Computed values

HSE06 gives CaCdBr2 (space group R-3m) a unit cell volume (hexagonal axes, Z = 3) of 557.7 Å³.
r²SCAN+rVV10 gives Bi2Th5S13 (space group No. 164) a unit cell volume (20 atoms) of 580.4 Å³ and a volume per atom of 29.02 Å³.
r²SCAN+U+rVV10 gives WMoCl6 (space group No. 22) a unit cell volume (64 atoms) of 1546 Å³ and a volume per atom of 24.16 Å³.
r²SCAN+rVV10 gives AgAlS2 (space group No. 156) a unit cell volume (4 atoms) of 72.51 Å³.
PBEsol gives CuInSnTe4 (space group No. 74) a unit cell volume of 822.1 Å³ and a number of formula units Z of 4.
r2SCAN predicts that CsNaCdSnS4 (space group No. 82) has a unit cell volume of 463.4 Å³ and a number of formula units Z of 2.
r²SCAN+rVV10 predicts that Ni2AuCuSn4 (space group No. 164) has a unit cell volume (8 atoms) of 147.0 Å³ and a volume per atom of 18.37 Å³.
PW91 predicts that Sr3InN3 (space group No. 176) has a unit cell volume of 291.8 Å³ and a number of formula units Z of 2.
r2SCAN gives Ho2Mn2O7 pyrochlore a unit cell volume of 958.3 Å³ and a number of formula units Z of 8.
PBEsol predicts that SiC (space group No. 58) has a unit cell volume (8 atoms) of 86.62 Å³.
OFR2 gives Fr2MgZnI6 (space group No. 164) a unit cell volume (10 atoms) of 393.1 Å³ and a volume per atom of 39.31 Å³.
r²SCAN+SOC gives InHgBi2P2 (space group No. 6) a unit cell volume of 153.4 Å³ and a number of formula units Z of 1.
r2SCAN gives TaV3WRu (space group No. 44) a unit cell volume of 347.1 Å³ and a number of atoms in the cell of 24.
r2SCAN predicts that ScZr4Ti (space group No. 2) has a unit cell volume (Z = 2) of 271.4 Å³ and a volume per atom of 22.62 Å³.
r²SCAN+rVV10 predicts that Ag2ZnSnS3 (space group Ama2) has a unit cell volume (28 atoms) of 588.3 Å³.
PBEsol gives YAlCO (space group P63mc) a unit cell volume of 105.6 Å³ and a number of atoms in the cell of 8.
LDA predicts that MnCdZn2 (space group I4/mmm) has a unit cell volume of 114.9 Å³, a number of formula units Z of 2 and a volume per atom of 14.36 Å³.
r²SCAN+rVV10 gives TlLaO2 (space group R-3m) a unit cell volume (hexagonal axes, 12 atoms) of 227.5 Å³.
PBEsol gives MoGeSi (space group P4/mmm) a unit cell volume of 84.41 Å³ and a number of atoms in the cell of 6.
PET-OMAD-S (machine-learned potential) predicts that HfZr4Cu (space group No. 123) has a unit cell volume of 122.1 Å³, a number of atoms in the cell of 6 and a volume per atom of 20.35 Å³.
PBEsol predicts that In4Se2S3 (space group No. 164) has a unit cell volume of 208.7 Å³ and a number of atoms in the cell of 9.
HSE06 gives Ag2Cu (space group No. 129) a unit cell volume of 95.05 Å³ and a number of formula units Z of 2.
r²SCAN+rVV10 gives V3SbO10 (space group No. 85) a unit cell volume of 323.1 Å³ and a number of formula units Z of 2.
r2SCAN gives GdPd6Tl (space group No. 225) a unit cell volume of 542.4 Å³, a number of formula units Z of 4 and a volume per atom of 16.95 Å³.
PET-OMat-S (machine-learned potential) predicts that GaAlO3 (space group No. 155) has a unit cell volume (hexagonal axes) of 565.2 Å³ and a number of formula units Z of 12.
PET-OMAD-S (machine-learned potential) predicts that CuO (space group No. 131) has a unit cell volume (Z = 2) of 42.69 Å³ and a volume per atom of 10.67 Å³.
SevenNet-0+D3(BJ) (machine-learned potential) gives SrTl2O2 (space group No. 166) a unit cell volume (hexagonal axes, 15 atoms) of 317.6 Å³.
PET-OMat-S (machine-learned potential) gives TaGe2 (space group P6222) a unit cell volume of 148.2 Å³ and a number of atoms in the cell of 9.
PBE gives ScV2N2Cl (space group No. 187) a unit cell volume (Z = 1) of 75.13 Å³.
PET-OMat-S (machine-learned potential) predicts that MnP-type PdGe (space group Pnma) has a unit cell volume of 133.0 Å³ and a number of atoms in the cell of 8.
LDA predicts that TiZrN2 (space group No. 187) has a unit cell volume of 41.35 Å³ and a number of formula units Z of 1.
rigid-ion Morse (force field) gives ZnZrO3 (space group No. 161) a unit cell volume (hexagonal axes) of 346.2 Å³ and a number of atoms in the cell of 30.